CoIr (C2/m); DFT-r2SCAN; ħω_p 4.38 eV; RMS Fermi velocity 3.03 ×10⁵ m/s; ρ·λ 8.93 ×10⁻¹⁶ Ω m²; minimum plasma frequency 2.92 eV; ω_p,max 5.74 eV; ρλ along the most favorable axis 5.72 ×10⁻¹⁶ Ω m²
potassium magnesium neptunium oxide (K2MgNp3O12) (P-1, No. 2); r2SCAN+U; spin contribution to the total magnetic moment with SOC 0.94 μB per formula unit
Ga2Te2Se (Cc, No. 9); r2SCAN+rVV10 and r2SCAN; electron polaron coupling constant α 0.268; stabilisation energy of the electron polaron 5.8 meV; polaronic electron mass 0.14 m₀; α_h 0.497; hole polaron binding energy 11 meV; mean polar LO phonon energy 21 meV
PaCrAl (C2/m); DFT-r2SCAN; DOS at the Fermi level (SOC included) 0.83 per eV per atom
InCuTiCl6 (P312); DFT-r2SCAN; calculated minimum vertical band gap 0.452 eV
niobium tetrafluoride (NbF4) (I4/mmm, No. 139); r2SCAN+rVV10 and HSE06; ion-clamped dielectric constant 2.67; ionic dielectric constant ε_ion 15.6; index of refraction 1.63; birefringence magnitude 0.046; sub-gap reflectivity R 0.058; electronic polarizability α_e 5.59 Å³ per formula unit
bismuth scandium oxide (BiScO4) (P2/c, No. 13); a photodiode's simulation (drift-diffusion, with HSE06's gap and AMSET on r2SCAN's bands); bandwidth-efficiency product 0.00 GHz; quantum efficiency under 580 nm illumination 0.00 %
potassium lithium tin telluride (KLiSnTe2) (C2/m, No. 12); r2SCAN+rVV10; energy above the ground-state hull 42 meV per atom; E_coh 3.03 eV per atom; ρ 4.20 g cm⁻³; DFT+SOC formation energy -0.821 eV per atom